DFT results

Y8As3PSe4 (R-3m) by r²SCAN -> Fermi-level density of states 0.36 per eV per atom
La$_5$Au$_2$N$_2$ (Ima2, #46) by r2SCAN+rVV10 -> Fermi-level density of states 0.67 per eV per atom
MnCo$_3$ (I4/mmm, #139) by r²SCAN -> Fermi-level density of states 0.75 per eV per atom
Pd$_2$ZrAl (P4/mmm, #123) by r²SCAN -> Fermi-level density of states 0.48 per eV per atom
Na2MnV2Se6 (C2/m) by r²SCAN -> Fermi-level density of states 0.13 per eV per atom
La$_4$Co$_3$Al$_{16}$ (P4/mmm, #123) by r²SCAN -> Fermi-level density of states 0.22 per eV per atom
Sr2MgAl (Fm-3m) by r²SCAN -> Fermi-level density of states 0.70 per eV per atom
Zr2NbCu (P4/mmm) by r²SCAN -> Fermi-level density of states 1.02 per eV per atom